Calculated properties

Measurements on Rh (Fm-3m) find a standard entropy of 31.51 J/(mol K) (298 K). With DFT-r2SCAN, we obtain for hexagonal close-packed rhodium metal (Rh) a S(298.15 K) of 33.19 J/(mol K).
With PET-OMAD-S (machine-learned potential), we obtain for intermetallic TiAgAl$_{2}$ (space group #187) a S(298.15 K) of 120.60 J/(mol K).
Calculations on Al1 As1 Ga1 N1 (space group #156) with DFT-r2SCAN yield a S(298.15 K) of 94.52 J/(mol K).
With DFT-PBEsol, we obtain for Rb2HgSnTe4 (space group I-42m) a S(298.15 K) of 416.16 J/(mol K).
With DFT-r2SCAN, we obtain for the yttrium vanadium boride YVB$_{4}$ (space group #191) a S(298.15 K) of 72.06 J/(mol K).
Calculations on PdCoO$_{2}$ delafossite with PET-OMAD-S (machine-learned potential) yield a S(298.15 K) of 64.88 J/(mol K).
Calculations on the titanium sulfide Ti$_{2}$S (space group #194) with DFT-r2SCAN yield a S(298.15 K) of 69.48 J/(mol K).
Calculations on SiGe (space group P-3m1) with PET-OMAD-S (machine-learned potential) yield a S(298.15 K) of 53.20 J/(mol K).
With DFT-r2SCAN, we obtain for SrS2 (space group I4/mcm) a S(298.15 K) of 96.39 J/(mol K).
In the lab, As (R-3m) shows a standard entropy of 8.4 cal/(mol K) (gray metal, 298 K). Calculations on gray arsenic (As) with PET-OMAD-S (machine-learned potential) yield a S(298.15 K) of 36.15 J/(mol K).
With PET-OMAD-S (machine-learned potential), we obtain for C1 Hf1 N1 Nb1 (space group #123) a S(298.15 K) of 82.76 J/(mol K).
As measured, TiAl (P4/mmm) has a standard entropy of 52.3 J/(mol K) (298 K). With PET-OMAD-S (machine-learned potential), we obtain for titanium aluminide (TiAl) (space group #187) a S(298.15 K) of 56.04 J/(mol K).
Calculations on the magnesium lanthanum copper phosphide MgLaCuP$_{2}$ (space group #156) with PET-OMAD-S (machine-learned potential) yield a S(298.15 K) of 160.55 J/(mol K).
Experiment gives AuCu (phase not stated) a standard entropy of 19.1 cal/(mol K) (298.15 K). With DFT-PBEsol, we obtain for L11-ordered AuCu a S(298.15 K) of 83.26 J/(mol K).
Calculations on hexagonal lithium phosphide (Li3P) with DFT-PBEsol yield a S(298.15 K) of 80.24 J/(mol K).
With DFT-PBEsol, we obtain for D019 YMg3 (space group P63/mmc) a S(298.15 K) of 134.48 J/(mol K).